Computed values

AgI [P63mc] by r2SCAN+rVV10 => average on-site force constant of Ag 39 N/m, average on-site force constant of I 60 N/m
orthorhombic Rb2GeAs2 [Ibam, #72], antimony-for-arsenic substitution, 1 in 12 by ωB97X => calculated max. energy gap near E_F 5.456 eV, calculated energy of the lowest unoccupied state relative to the highest occupied state 5.456 eV
cubic CaCu4In [F-43m, #216], -0.75% uniaxial strain along [001] by HSE03 => atomic volume 16.1 Å³ per atom
Fe2RhO6 [P42/mnm] by r2SCAN+U => total solar absorptance of an opaque surface 61 %, visible light transmittance of a 10 nm film 45 %, width of the energy range where the principal components of Re ε differ in sign 0.00 eV, mean ε2 over 800–2500 nm (interband only, no Drude term) 17
NiCuSb2 [P-3m1] by DFT (r2SCAN) => reflectivity (450 nm) 57 %, reflectivity (550 nm) 66 %, reflectivity (633 nm) 72 %, reflectivity (650 nm) 72 %
ZB indium phosphide, sodium at an interstitial site, in the growth that favours it most by r2SCAN+rVV10 with HSE06 band edges => formation energy E_f of the defect with charge +1 for a Fermi level at the top of the valence band -0.21 eV, formation energy E_f of the defect with charge 0 for a Fermi level at the top of the valence band 1.19 eV
orthorhombic CsBaHgF6 [Imma, #74] by DFT (r2SCAN) => main component V_zz of the EFG tensor at Cs 5.41 ×10²¹ V/m², η_Q(Cs) 0.99, magnitude of e²qQ/h at the Cs site 0.449 MHz, highest nuclear quadrupole resonance frequency of cesium 0.086 MHz, main component V_zz of the EFG tensor at Ba -13.4 ×10²¹ V/m², η_Q(Ba) 0.41
hexagonal Y3PtGa5 [P-62m, #189] by DFT (r2SCAN) => K_0 96 GPa